Calculated properties

| crystal | space group | theory | mean distance from Nb to its 14 nearest neighbours [Å] |
|---|---|---|---|
| Ta3Nb5Pt2 | Amm2 | r²SCAN | 3.033 |